Te4O4Se3S (Cm) was studied in rVV10, where its conventional cell volume (Z = 2) equals 498.1 Å³. SrSbO3 (P21/c) was studied in DFT (r2SCAN), where its unit cell volume (Z = 4) equals 286.2 Å³. Within MACE-MPA-0 (machine-learned potential), SnNi₃ (#59) is found to have a volume of the unit cell of 103.5 Å³ and a number of formula units Z of 2. Within PBE+D3(BJ), GaB₅N₄P₂ (#38) is found to have a cell volume V (Z = 2) of 287.9 Å³. Within DFT (PBEsol), RuNbTi₂ (#129) is found to have a unit cell volume (8 atoms) of 123.4 Å³. Within DFT (PBEsol), bismuth oxysulfide (Bi₂O₂S) (#164) is found to have a volume of the conventional unit cell of 90.96 Å³, a number of formula units Z of 1 and a volume per atom of 18.19 Å³. Within r²SCAN+D3(BJ), lithium hydroxide (LiOH) (#129) is found to have a volume of the conventional unit cell of 50.02 Å³ and a number of atoms in the cell of 6. In₃S₄ (#227) was studied in HSE12s, where its unit-cell volume equals 1335 Å³ and its number of formula units Z equals 8. GeCSe₄ (#9) was studied in DFT (PBE), where its cell volume V (Z = 4) equals 655.2 Å³. NiV₅Ge₄ (#6) was studied in DFT (PBEsol), where its unit cell volume equals 147.7 Å³ and its number of formula units Z equals 1. phosphonium bromide (PH₄Br) (#129) was studied in r²SCAN+rVV10, where its volume of the conventional unit cell (Z = 2) equals 152.6 Å³ and its volume per atom equals 12.72 Å³. Within vdW-DF-cx, LaK₃Cl₆ (#225) is found to have a unit cell volume of 1471 Å³ and a number of atoms in the cell of 40. CoMn2FeN4 (I-4) was studied in DFT (r2SCAN), where its unit cell volume (Z = 2) equals 168.3 Å³ and its volume per atom equals 10.52 Å³. Within DFT (r2SCAN), Ga₅Sc₆Sb (#65) is found to have a volume of the conventional unit cell of 464.6 Å³ and a number of atoms in the cell of 24. TaV2N (C2/m) was studied in DFT (r2SCAN), where its unit-cell volume equals 98.66 Å³ and its number of atoms in the cell equals 8. CuZn₃O (#221) was studied in PET-OMat-S (machine-learned potential), where its conventional cell volume (Z = 1) equals 70.67 Å³.